Calculated properties

InSc3N4 (Pmmm)
functional: DFT (r2SCAN)
unit-cell volume (8 atoms): 93.61 Å³
volume per atom: 11.70 Å³

Rb2NaAu2 (Immm)
functional: DFT (r2SCAN)
volume of the conventional unit cell (Z = 2): 361.6 Å³

MgGeN2 (Cm)
functional: DFT (r2SCAN)
unit cell volume: 188.4 Å³
number of atoms in the cell: 16

OsPb2F8 (P-1)
functional: r2SCAN+rVV10
unit cell volume: 154.4 Å³
number of formula units Z: 1

CaZn5 (P6/mmm)
functional: DFT (PBE)
unit-cell volume (Z = 1): 107.1 Å³

TmFeO3 (Pnma)
functional: HSE06+D3
volume of the unit cell: 213.8 Å³
number of formula units Z: 4

Sc2GeO5 (Cmc21)
functional: DFT (PBEsol)
cell volume V (32 atoms): 381.3 Å³

GaAlLaCaSi2 (C2/m)
functional: DFT (r2SCAN)
volume of the unit cell (Z = 4): 538.3 Å³